We ran r2SCAN0 on Cs4Al2O4(O2) [C2/m] (remark: without LO-TO splitting) and found that its highest Γ-point phonon frequency is 949 cm^-1.

We ran r²SCAN on intermetallic Ni5ZnGa2 [Cmmm] and found that its dNN(Ni–Zn) is 2.43 Å, its dNN(Ni–Ga) is 2.45 Å and its dNN(Ni–Ni) is 2.49 Å.

When ZrMoTe4 [Pmmn] is calculated with rVV10, the lowest zone-centre optic mode frequency (negative when imaginary) is 16.26 cm^-1.

When Sc6Ge2BiSe3 [C2/m] is calculated with r²SCAN, the CIELAB lightness L* is 70, the a* coordinate in CIELAB color space is 2, the CIELAB b* (+ yellow, − blue) is 1 and the metric chroma C*ab is 3.

When CrAlSi [Fdd2] is calculated with r²SCAN, the total magnetic moment per atom is 0.33 μB/atom.

When interstitial H in Mg3ZnO4 [Cmmm] is calculated with r2SCAN with HSE06 band edges, the transition level ε(+/-) measured from the VBM is 4.45 eV and the transition level ε(+/-) measured down from the CBM is 0.84 eV.

When electrons as charge carriers in MgGa2SnN4 (magnesium gallium tin nitride) [I-42m] is calculated with r2SCAN+SOC, the S at carrier concentration 1e+18 cm⁻³ and T = 900 K is -411 μV/K, the S at carrier concentration 1e+19 cm⁻³ and T = 900 K is -221 μV/K and the S at carrier concentration 1e+20 cm⁻³ and T = 900 K is -80 μV/K.

We ran r²SCAN on Li2BaPa2O7 (lithium barium protactinium oxide) [I4/mmm] and found that its number of electrons in occupied 2p states per O atom is 4.8 and its occupied O 2p band center relative to the valence band maximum is -1.96 eV.

We ran r²SCAN on strontium aluminosilicate [C2/c] (at 600 K) and found that its frequency ω at which the normalized cumulative κL of 100 nm grains reaches 50% is 157 cm^-1 and its frequency ω at which the normalized cumulative κL of 100 nm grains reaches 90% is 589 cm^-1.

We ran HSE06 on Al2Tl2OSe3 [P3m1] and found that its lowest zone-centre optic mode frequency (negative when imaginary) is -166.3 cm^-1.

We ran r²SCAN on La8NiIn3 [P63mc] and found that its average partial charge on lanthanum by Bader partitioning is 0.90 e, its average partial charge on nickel by Bader partitioning is -1.80 e and its average partial charge on indium by Bader partitioning is -1.79 e.

When TbRuGe (terbium ruthenium germanide) [Pnma] is calculated with r²SCAN, the incompressibility is 132 GPa.

When CaLa6Te8 (calcium lanthanum telluride) [Fm-3m] is calculated with r2SCAN+rVV10, the 11 component of the elastic stiffness tensor in Voigt notation is 130 GPa, the 12 component of the elastic stiffness tensor in Voigt notation is 12.3 GPa and the 44 component of the elastic stiffness tensor in Voigt notation is 14.1 GPa.

We ran r2SCAN+SOC on hole transport in CaGa2P2 (calcium gallium phosphide) [P6_3/mmc] (remark: The undoped crystal's own electrons and holes change the coefficient by 10 μV/K or more up to 10¹⁸ per cm³ at 600 K and up to 10¹⁹ at 900 K, and the second set's often at heavier doping and lower temperature too. Those values hang on the gap, and on giving electrons and holes the same relaxation time. r2SCAN usually makes a gap too narrow. HSE06 gives these bands a gap of 0.76 eV) and found that its S at carrier concentration 1e+18 cm⁻³ and T = 900 K is 41 μV/K, its S at carrier concentration 1e+19 cm⁻³ and T = 900 K is 203 μV/K and its S at carrier concentration 1e+20 cm⁻³ and T = 900 K is 104 μV/K.

When intermetallic BaPdZnIn [R3m] (on the lattice of BaAuZnIn) is calculated with r²SCAN, the lowest zone-centre optic mode frequency (negative when imaginary) is 54.68 cm^-1.

When beta-B2O3 [Cmc21] is calculated with r²SCAN, the me* is 0.62 m₀.

We ran r²SCAN on Dion–Jacobson rubidium calcium niobate and found that its high-frequency relative permittivity is 4.19, its lowest optical phonon frequency ω_opt(Γ) is -128 cm^-1 and its highest zone-centre vibrational frequency including the LO shift is 938 cm^-1.

We ran r2SCAN+rVV10 on C9H12O4 [P-1] and found that its density of states effective mass for electrons is 5.5 m₀, its Nc at 300 K is 3.2e+20 cm⁻³, its ΔE to next CB is 0.14 eV, its hole effective mass is 5.5 m₀, its hole DOS mass mdh is 6.3 m₀ and its VB effective density of states at 300 K is 4e+20 cm⁻³.

When Y8Si3Te4S [R-3m] is calculated with r2SCAN+rVV10, the 4d-projected local density of states at the Fermi level per eV per yttrium atom is 0.45, the 3p-projected local density of states at the Fermi level per eV per silicon atom is 0.089, the 5s-projected local density of states at the Fermi level per eV per tellurium atom is 0.002, the 5p-projected local density of states at the Fermi level per eV per tellurium atom is 0.066 and the 3p-projected local density of states at the Fermi level per eV per sulfur atom is 0.034.

We ran r2SCAN+rVV10 on La3In5S12 (lanthanum indium sulfide) [Ia-3d] (at 600 K) and found that its cubic anharmonicity of the forces at classical thermal amplitudes as a percentage of the harmonic term is 28, its percent of heat-carrying phonon scattering due to four-phonon processes is 10 and its percentage contribution of tunneling to thermal conductivity is 31.

When MoN on SiGe(001) is calculated with r2SCAN with HSE06 band edges (remark: this method failed its lab check), the φBn is 0.78 eV and the φBp is 0.26 eV.

We ran r2SCAN0 on FeSi15(CN2)8N16 [P1] and found that its volumetric mass density is 2.34 g/cm^3 and its formation energy with respect to competing phases is 145 meV per atom.

We ran r2SCAN+rVV10 on CsNaThI6 (cesium sodium thorium iodide) [P-31c] and found that its EFG tensor eigenvalue Vzz for Cs is 0.131 ×10²¹ V/m², its asymmetry parameter of the electric field gradient at Cs is 0.00, its Cs NQCC (absolute value) is 0.011 MHz, its highest Cs NQR frequency is 0.002 MHz, its EFG tensor eigenvalue Vzz for Na is -0.041 ×10²¹ V/m² and its asymmetry parameter of the electric field gradient at Na is 0.00.

When K3Mn2I8 (potassium manganese iodide) [R-3m] is calculated with r2SCAN+U+rVV10, the N(EF) including spin-orbit coupling is 0.42 per eV per atom.

We ran r²SCAN on NbV8W3 [P3m1] and found that its EFG tensor eigenvalue Vzz for Nb is 1.90 ×10²¹ V/m², its asymmetry parameter of the electric field gradient at Nb is 0.00, its Nb NQCC (absolute value) is 14.7 MHz and its highest Nb NQR frequency is 2.45 MHz.

We ran r²SCAN on MgRhTeO6 [P-31c] and found that its Curie point temperature is 160 K, its molecular-field ordering temperature is 224 K, its Curie–Weiss θ is 224 K and its total magnon bandwidth W_mag is 167 meV.

We ran r²SCAN on intermetallic EuGdMg2 [P4/mmm] and found that its total magnetic moment per atom is 0.00 μB/atom.

We ran r²SCAN on SrCaInAl [F-43m] and found that its unscreened Drude plasma frequency ħω_p is 5.41 eV, its energy of the lowest plasmon mode is 10.28 eV, its plasmonic figure of merit −ε′/ε″ at 633 nm is 0.65, its absorptance averaged over the solar spectrum in the opaque limit is 34 %, its fraction of daylight transmitted by a 10-nm-thick film is 32 % and its mean imaginary part of the interband dielectric function from 800 to 2500 nm is 14.

We ran r²SCAN on CaMgIrGe2 (calcium magnesium iridium germanide) [I-4m2] and found that its imaginary part of the dielectric constant due to interband transitions at 3 eV is 12 and its imaginary part of the dielectric constant due to interband transitions at 5 eV is 8.0.

When Ba2ReH7 (barium rhenium hydride) [Fmm2] is calculated with r²SCAN, the electron effective mass me* along the c direction is 0.69 m₀, the electron effective mass me* along the b direction is 0.81 m₀ and the electron effective mass me* along the a direction is 2.0 m₀.

We ran HSE06 on a (10-10)-oriented Hf4In2BN surface [P-3m1] (11.5 Å film) and found that its calculated bandgap energy is 0.00 eV.

We ran r²SCAN on intermetallic YCu5Zn7 [Imm2] and found that its volume is 14.1 Å^3/atom.